First-principles data

HfPd8Ga2 (space group C2/m) by r2SCAN → ρλ product along the least favorable axis 18.6 ×10⁻¹⁶ Ω m²
Mg2Ag2Ga3 (space group C2/m) by r2SCAN → ρλ product along the least favorable axis 14.7 ×10⁻¹⁶ Ω m²
CoIrAl2 (space group P4/mmm) by r2SCAN → ρλ product along the least favorable axis 32.6 ×10⁻¹⁶ Ω m²
La5Sn3Br (space group P63/mcm) by r2SCAN → ρλ product along the least favorable axis 100 ×10⁻¹⁶ Ω m², degree of spin polarization of the current 93 %